First-principles data

| formula | space group | system | method | remark | result |
|---|---|---|---|---|---|
| C8H12IN3 | P-1 | - | r2SCAN+rVV10 | - | average electron effective mass 5.70 mₑ |
| CaRhF6 | R-3 | - | DFT-r2SCAN | - | vibrational free energy at 50 K 51 meV atom⁻¹; vibrational free energy at 100 K 48 meV atom⁻¹; vibrational free energy at 200 K 34 meV atom⁻¹; vibrational free energy at 298 K 11 meV atom⁻¹; vibrational free energy at 600 K -98 meV atom⁻¹; vibrational free energy at 1000 K -300 meV atom⁻¹ |
| CaIn2SnO6 | R3 | - | DFT-r2SCAN | - | electron Fröhlich coupling constant 1.16; electron polaron stabilization energy 81 meV; e⁻ polaron eff. mass 0.33 mₑ; Fröhlich electron-phonon coupling parameter for holes 5.36; hole polaron binding energy 397 meV; effective longitudinal optical phonon frequency 69 meV |
| Ti3SnH | Pm-3m | - | MACE-MPA-0 (machine-learned potential) | - | formation energy -0.4 eV atom⁻¹ |
| Sc2Te3 | R-3 | - | r2SCAN with spin–orbit coupling | The undoped crystal's own electrons and holes change the coefficient by 10 μV/K or more up to 10¹⁸ per cm³ at 300 K, up to 10¹⁹ at 600 K and up to 10²⁰ at 900 K, and the second set's often at heavier doping and lower temperature too. Those values hang on the gap, and on giving electrons and holes the same relaxation time. r2SCAN usually makes a gap too narrow. HSE06 gives these bands a gap of 0.56 eV | σ/τ (undoped, 300 K) 0.080 ×10¹⁸ per Ω m s; σ/τ (undoped, 600 K) 1.3 ×10¹⁸ per Ω m s; σ/τ (undoped, 900 K) 4.0 ×10¹⁸ per Ω m s |
| Mg5In6Al | Immm | - | DFT-r2SCAN | - | volume-normalised absorption cross-section of a small spherical particle in water over 400–700 nm 4.7 μm²/μm³; volume-normalised absorption cross-section of a small spherical particle in water over 700–1350 nm 1.8 μm²/μm³ |
| SrBiAgSe3 | Cmcm | - | DFT-PBEsol | - | polycrystalline shear modulus in the Voigt-Reuss-Hill approximation 16.99 GPa; Hill-averaged Young's modulus 45.67 GPa; isotropic Poisson ratio (VRH) 0.344; longitudinal sound speed in the polycrystalline material 3.198 km s⁻¹; isotropic aggregate V_S 1.559 km s⁻¹ |
| PdPt6Al | P4/mmm | - | DFT-r2SCAN | - | V/N 15 Å3/atom |
| Ga2SbP | P-4m2 | - | r2SCAN+rVV10 | - | V/N 24 Å3/atom |
| Cd6S3Se2Te | R3m | - | DFT-HSE06 | - | calculated band gap 0.8 eV |
| Ba2Si5N8 | Pmn21 | C on N's site, site 2a at 0 0.58 0.1 | DFT-HSE06 | further charges may be stable | transition level ε(0/−) measured from the VBM 1.28 eV; transition level ε(0/−) measured down from the CBM 2.85 eV |
| MnS2 | Pm | neutral interstitial H atom (H_{i}), supercell size: 24 atoms, chemical potential limit: Mn-rich | MACE-MPA-0 (machine-learned potential) | doubtful: it includes the strain energy of another functional's geometry | E_form -0.2 eV |
| La2MgIn2 | P4/mbm | - | DFT-r2SCAN | - | log-log slope of magnetic moment versus volume 0.08; hydrostatic bulk modulus 46.5 GPa |
| Fr3Ag3As2 | R-3m | - | r2SCAN+rVV10 | - | V/N 34 Å3/atom |
| RhZn3As3 | P1 | - | r2SCAN+rVV10 | - | V/N 18 Å3/atom |
| MgCdTeSe | R3m | - | DFT-r2SCAN | - | average static dielectric constant 8.5; average polar phonon energy 29 meV; average phonon energy 18 meV |